Crystal  Symmetry  Method  Result
Li2SrRu2O7  I4/mmm  DFT (r2SCAN)  electron mass (in the ab plane) 0.18 m_e
La2H4S  R-3m  DFT (r2SCAN)  electron mass (in the ab plane) 3.8 m_e; electron mass (along c) 0.45 m_e
yttrium tantalate (YTaO4)  No. 14  DFT (r2SCAN)  electron mass (along c) 0.35 m_e; electron mass (along b) 0.81 m_e; electron mass (normal to the bc plane) 12 m_e
inverse trirutile Cr2MoO6  -  r2SCAN+U  electron mass (in the ab plane) 1.4 m_e; electron mass (along c) 1.5 m_e
Sn5Se4  No. 14  r2SCAN+rVV10  electron mass (along b) 0.25 m_e; electron mass (at 8° from [101]) 0.30 m_e; electron mass (at 20° from [10−1]) 1.2 m_e
C16H17IO3  P-1  r2SCAN+rVV10  electron mass (at 17° from the normal to the ab plane) 3.8 m_e; electron mass (at 16° from a) 6.3 m_e; electron mass (at 3° from the normal to the ac plane) 15 m_e
C18H11BF2N2O2  P21  r2SCAN+rVV10  electron mass (at 4° from [101]) 4.8 m_e; electron mass (along b) 18 m_e
Ag2Sc2ZrS6  No. 162  DFT (r2SCAN)  electron mass (in the ab plane) 0.57 m_e; electron mass (along c) 0.86 m_e
ordered Sr3Sb0.5P1.5  No. 11  r2SCAN+rVV10  electron mass (at 7° from [10−1]) 0.41 m_e; electron mass (along b) 0.42 m_e; electron mass (at 9° from [101]) 0.61 m_e
KAgTe  P63/mmc  r2SCAN+rVV10  electron mass (in the ab plane) 0.090 m_e; electron mass (along c) 0.44 m_e
Ca2MgFe(CO3)4  P-1  r2SCAN+U  electron mass (at 16° from the normal to the bc plane) 3.3 m_e; electron mass (at 9° from [1−11]) 6.8 m_e; electron mass (at 17° from [011]) 7.9 m_e
KCoCrF6  No. 2  r2SCAN+U  electron mass (along [01−1]) 0.89 m_e
Cs3DyEr2Se6  C2/m  r2SCAN+rVV10  electron mass (along b) 0.42 m_e; electron mass (along a) 0.42 m_e; electron mass (normal to the ab plane) 0.55 m_e
C8H18Cl4N2O4Pt  No. 14  r2SCAN+rVV10  electron mass (at 2° from c) 1.2 m_e; electron mass (along b) 1.6 m_e; electron mass (at 2° from the normal to the bc plane) 18 m_e
cobalt(II) sulfide (CoS)  No. 83  DFT (r2SCAN)  electron mass (in the ab plane) 21 m_e; electron mass (along c) 4.6 m_e
molybdenum trichloride (MoCl3)  No. 163  r2SCAN+U+rVV10  electron mass (in the ab plane) 13 m_e; electron mass (along c) 38 m_e
C15H9N3O2  No. 2  r2SCAN+rVV10  electron mass (at 9° from [011]) 2.5 m_e; electron mass (at 28° from the normal to the bc plane) 5.5 m_e; electron mass (at 24° from [11−1]) 20 m_e
Cs2Pt(CN)4  Imma  DFT (r2SCAN)  electron mass (along a) 0.41 m_e; electron mass (along b) 1.9 m_e; electron mass (along c) 2.2 m_e
LiReO2F4  No. 113  r2SCAN+rVV10  electron mass (in the ab plane) 12 m_e
TlMnSnBr6  P312  r2SCAN+U+rVV10  electron mass (in the ab plane) 11 m_e; electron mass (along c) 16 m_e
ordered Zr0.5Ti0.5I3  No. 12  r2SCAN+U+rVV10  electron mass (along c) 0.46 m_e; electron mass (along b) 9.3 m_e; electron mass (along a) 12 m_e
Cs3HgCl5  No. 62  r2SCAN+rVV10  electron mass (along b) 0.64 m_e; electron mass (along a) 0.86 m_e; electron mass (along c) 1.1 m_e
K2TeSe2  Cmc21  r2SCAN+rVV10  electron mass (along a) 0.23 m_e; electron mass (along c) 0.50 m_e; electron mass (along b) 14 m_e
Fe(VO)2(PO4)2  No. 14  r2SCAN+U  electron mass (along c) 2.4 m_e; electron mass (along b) 33 m_e